Calculated properties

Q: What does PET-OMAD-S (machine-learned potential) give for orthorhombic Nb₂TaGe₆ [No. 21]?
A: The volume of the unit cell is 285.3 Å³, the number of atoms in the cell is 18 and the volume per atom is 15.85 Å³.

Q: What does PBE0 give for monoclinic Hg₄Se₂STe [No. 6]?
A: The volume of the unit cell (8 atoms) is 239.4 Å³.